DFT results

IrMoVTi (F-43m) by TPSS => volume of the conventional unit cell (16 atoms) 230.6 Å³
La4PSe3 (I4/mmm) by r2SCAN+rVV10 => unit cell volume (16 atoms) 447.0 Å³
AlGaSc4As6 (P3m1) by GGA-PBEsol => unit cell volume 312.7 Å³, number of formula units Z 1, volume per atom 26.06 Å³
LuCuMgAs2 (P3m1) by PET-MAD-S 1.6 (machine-learned potential) => unit-cell volume 99.24 Å³, number of atoms in the cell 5
W5Ti2 (R-3m) by r²SCAN => cell volume V (hexagonal axes) 332.6 Å³, number of formula units Z 3
Al2CaSiO6 (P21/c) by r²SCAN => unit cell volume (40 atoms) 423.6 Å³
Co2Sc2Mg3 (P2/m) by HSE => conventional cell volume 133.4 Å³, number of formula units Z 1, volume per atom 19.05 Å³
Au3PtSc4 (Pmmm) by r²SCAN => conventional cell volume 151.6 Å³, number of atoms in the cell 8, volume per atom 18.95 Å³
HfGeTe4 (Cmc21) by r2SCAN+D4 => unit cell volume 722.4 Å³, number of formula units Z 4
Zn4SSe3 (Pmn21) by GGA-PBEsol => volume of the unit cell 345.3 Å³, number of formula units Z 2
Na3Zn2SbO6 (C2/m) by r²SCAN => unit cell volume 265.9 Å³, number of atoms in the cell 24
HfO2 (C2/m) by r²SCAN => volume of the conventional unit cell (Z = 8) 343.6 Å³, volume per atom 14.32 Å³
Al2Cu3RhNb2 (P3m1) by GGA-PBEsol => unit cell volume (Z = 1) 115.1 Å³
Co (Fd-3m) by GGA-PBE => volume of the conventional unit cell (24 atoms) 274.9 Å³
PtNb2Ti (Ama2) by r2SCAN+SOC => volume of the unit cell (16 atoms) 268.4 Å³
InMgZr2 (Pmmm) by LAK => conventional cell volume (4 atoms) 91.86 Å³
NiFe3Zr2 (R-3m) by SevenNet-l3i5 (machine-learned potential) (remark: not the ground state) => cell volume V (hexagonal axes) 258.7 Å³, number of atoms in the cell 18
B2 GaRh (Pm-3m) by WC => cell volume V 27.38 Å³, number of formula units Z 1, volume per atom 13.69 Å³
CaSr3O4 (Cmmm) by r²SCAN => conventional cell volume 261.3 Å³, number of formula units Z 2
RhPbKCl6 (P-31c) by r2SCAN+rVV10 => volume of the conventional unit cell 509.4 Å³, number of formula units Z 2
TlAs (P4/nmm) by r2SCAN+rVV10 => volume of the unit cell (Z = 2) 100.2 Å³
NiCu2O4 (P2/m) by r²SCAN => unit cell volume (7 atoms) 78.26 Å³
InSc4Y2N7 (I4mm) by PET-OMAD-S+D3(BJ) (machine-learned potential) => unit cell volume 336.8 Å³, number of atoms in the cell 28, volume per atom 12.03 Å³
ZnCdSe2 (R-3m) by PET-MAD-S 1.6 (machine-learned potential) => cell volume (hexagonal axes) 249.7 Å³, number of formula units Z 3